Simulation summary

Formula, Space group, Case, Functional, Calculated energy gap [eV]
Hg₂ZnCd₃O₆, C2/m, "C2/m site ordering, fraction of unlike pairs = 67%", HSE06, 1.82
C₄H₁₂Br₄CuN₂, C2/c, P = 12 GPa, HISS, 2.22